With r²SCAN+rVV10 and r²SCAN, we obtain for trigonal Cu2Mg2Sb4Sr3 (P-3m1) an averaged LO-phonon energy ELO of 21 meV.

With r²SCAN+rVV10 and r²SCAN, we obtain for trigonal CaCd2Sb2 (P-3m1) an averaged LO-phonon energy ELO of 22 meV.

Calculations on monoclinic CuLaSeTe (P2_1/c) with r²SCAN+rVV10 and r²SCAN yield an averaged LO-phonon energy ELO of 19 meV.

Calculations on orthorhombic calcium orthoplumbate (Pbam) with r2SCAN yield an averaged LO-phonon energy ELO of 61 meV.

With r2SCAN, we obtain for hexagonal FLaTe (P6_3/mmc) an averaged LO-phonon energy ELO of 27 meV.

With r²SCAN+rVV10 and r²SCAN, we obtain for tetragonal Hf2La2O5Te2 (I4/mmm) an averaged LO-phonon energy ELO of 52 meV.

With r2SCAN, we obtain for monoclinic BiO6ScSr2 (P2_1/c) an averaged LO-phonon energy ELO of 63 meV.

With r²SCAN+rVV10 and r²SCAN, we obtain for Sr2AlGeP (P21/m) an averaged LO-phonon energy ELO of 24 meV.